{"compound": "perovskite neodymium orthochromite", "method": "r²SCAN+DMFT at 600 K with no U on the anions, paramagnetic, at long wavelengths", "long-wave refractive index by DMFT": 2.293}